{"compound": "monoclinic Cu₂CdSiSe₂S₂", "space_group": "C2", "method": "strained cells' levels (r²SCAN, without spin-orbit coupling)", "hole deformation potential [eV]": 1.2}
{"compound": "monoclinic HgZn₂Te₃", "space_group": "Cc", "method": "strained cells' levels (r²SCAN, without spin-orbit coupling)", "hole deformation potential [eV]": 2.6}
{"compound": "Bi3InSe6", "space_group": "R3m", "method": "strained cells' levels (r²SCAN, without spin-orbit coupling)", "hole deformation potential [eV]": 4.9}
{"compound": "double perovskite Ba₂InTaO₆", "method": "strained cells' levels (r²SCAN, without spin-orbit coupling)", "hole deformation potential [eV]": 2.6}